Fe2MnSn (space group Cmcm) was studied in DFT (r2SCAN), where its unit cell volume equals 233.3 Å³ and its number of atoms in the cell equals 16.
Within DFT (r2SCAN), VCrCoIr (space group Pmmm) is found to have a unit cell volume (Z = 1) of 51.56 Å³.